{"compound": "Rb2SrUS4", "space_group": "P2/m", "method": "r2SCAN+rVV10", "unit cell volume (8 atoms) [Å³]": 234.0}
{"compound": "Cs2ZnGeSe4", "space_group": "P4/nbm", "method": "DFT-HSE06", "cell volume V (Z = 2) [Å³]": 513.2}
{"compound": "BeCu2SnSeS3", "space_group": "P1", "method": "DFT-PBEsol", "unit cell volume (8 atoms) [Å³]": 149.6, "volume per atom [Å³]": 18.70}
{"compound": "Co4ZnSi3", "space_group": "R3", "method": "DFT-r2SCAN", "volume of the unit cell (hexagonal axes) [Å³]": 263.3, "number of atoms in the cell": 24}
{"compound": "Ga6N3PAs2", "space_group": "P3m1", "method": "DFT-PBEsol", "cell volume (24 atoms) [Å³]": 389.3}
{"compound": "Y3FeIn5", "space_group": "P-62m", "method": "MACE-MPA-0 (machine-learned potential)", "remark": "not the ground state", "unit-cell volume [Å³]": 217.0, "number of atoms in the cell": 9, "volume per atom [Å³]": 24.11}
{"compound": "Cu2AlGa3O8", "space_group": "R-3m", "method": "DFT-r2SCAN", "remark": "doubtful: the cells may differ in a second way, such as a distortion that only some of them made, so their differences needn't come from the stated change", "volume of the unit cell (hexagonal axes) [Å³]": 423.6, "number of formula units Z": 3}
{"compound": "CsCl-type ScPt", "method": "DFT (LDA)", "conventional cell volume (2 atoms) [Å³]": 33.58}